compound	space group	functional	remark	result
BaHfAs2	P63/mmc, No. 194	DFT (PBEsol)	-	unit cell volume 202.7 Å³; number of atoms in the cell 8; volume per atom 25.34 Å³
Ag2Cd(CO3)2	R-3, No. 148	HSE06 hybrid DFT	-	unit-cell volume (hexagonal axes, Z = 3) 413.5 Å³; volume per atom 12.53 Å³
B1 indium phosphide	-	DFT (PBEsol)	-	unit cell volume 162.3 Å³; number of atoms in the cell 8
BaZrO3	I4/mcm	AM05	-	unit cell volume (20 atoms) 293.9 Å³
Al5Ge3	P1, No. 1	HSE06 hybrid DFT	doubtful: it relaxed to a cell whose proportions differ from the given one's by over 8%	cell volume V (Z = 1) 166.3 Å³
TlRhF6	R-3, No. 148	r2SCAN0	-	volume of the conventional unit cell (hexagonal axes) 323.4 Å³; number of atoms in the cell 24
MoSiC2	P63mc	r2SCAN+D3(BJ)	-	unit cell volume 92.08 Å³; number of formula units Z 2; volume per atom 11.51 Å³
Cs2SnI6	Fm-3m	SCAN	-	unit cell volume (Z = 4) 1633 Å³; volume per atom 45.35 Å³
NiRu2Al	F-43m, No. 216	DFT (PBEsol)	-	unit cell volume 205.2 Å³; number of formula units Z 4
U2ZrSe3S3	P-62m, No. 189	r2SCAN meta-GGA	-	volume of the unit cell 189.3 Å³; number of atoms in the cell 9
TaAuAl	P4/nmm	optB86b-vdW	-	conventional cell volume (6 atoms) 102.6 Å³
Li3Tl	Fm-3m, No. 225	HSE06 hybrid DFT	-	cell volume V 294.8 Å³; number of formula units Z 4
VGeO4	I41md, No. 109	DFT (PBEsol)	-	volume of the conventional unit cell 230.3 Å³; number of formula units Z 4
ordered Zn0.5Cd0.5O	P4/mmm, No. 123	DFT-LDA	-	volume of the conventional unit cell (4 atoms) 44.66 Å³
HfTiC2	I41/amd	r2SCAN meta-GGA	-	unit cell volume (16 atoms) 182.1 Å³; volume per atom 11.38 Å³
Ba(BrO3)2·H2O	C2/c, No. 15	r2SCAN+rVV10	-	cell volume V (48 atoms) 671.5 Å³
B4PAs2Sb	Cm	r2SCAN meta-GGA	-	volume of the conventional unit cell 226.4 Å³; number of atoms in the cell 16
ordered SrGe0.5Si0.5	Amm2, No. 38	r2SCAN meta-GGA	-	volume of the unit cell 225.8 Å³; number of atoms in the cell 8; volume per atom 28.22 Å³
Zr2Ag	I4/mmm, No. 139	EAM (force field)	doubtful: it relaxed to a cell whose proportions differ from the given one's by over 8%	unit-cell volume (6 atoms) 128.4 Å³
LiCu2F5	C2/c, No. 15	r2SCAN meta-GGA	-	cell volume (32 atoms) 345.3 Å³
LiPS	P21/m, No. 11	SevenNet-0 (machine-learned potential)	doubtful: it relaxed to a cell whose proportions differ from the given one's by over 8%	unit cell volume 113.4 Å³; number of atoms in the cell 6; volume per atom 18.91 Å³
RbK2LaBr6	R3, No. 146	r2SCAN+SOC	-	unit cell volume (hexagonal axes, Z = 3) 1253 Å³
KDyTe2	R-3m, No. 166	r2SCAN meta-GGA	-	unit cell volume (hexagonal axes) 430.9 Å³; number of atoms in the cell 12
HgMg3S2Se2	P3m1	MACE-MPA-0 (machine-learned potential)	-	volume of the conventional unit cell (8 atoms) 209.5 Å³; volume per atom 26.19 Å³
NbMo2Se4Te2	P3m1, No. 156	rev-vdW-DF2	-	unit cell volume (9 atoms) 208.1 Å³
MgRu3Sb3	Pm, No. 6	r2SCAN+rVV10	-	unit cell volume 1253 Å³; number of atoms in the cell 70
HfZrCu4	F-43m	r2SCAN meta-GGA	-	unit cell volume 352.6 Å³; number of formula units Z 4
InAlPAs	Pmm2, No. 25	r2SCAN meta-GGA	-	unit-cell volume 96.79 Å³; number of formula units Z 1; volume per atom 24.20 Å³
MgY2ScC	P4/mmm	PET-MAD-S 1.6 (machine-learned potential)	-	unit cell volume 113.8 Å³; number of formula units Z 1; volume per atom 22.75 Å³
KNaHgTe2	I-4m2, No. 119	WC	-	volume of the unit cell (10 atoms) 321.4 Å³; volume per atom 32.14 Å³
Ca2HfZrSb4	P2/m, No. 10	HISS	-	volume of the conventional unit cell (8 atoms) 224.8 Å³
CaMgTi2O6	R3, No. 146	HSE06 hybrid DFT	-	unit-cell volume (hexagonal axes, Z = 3) 330.9 Å³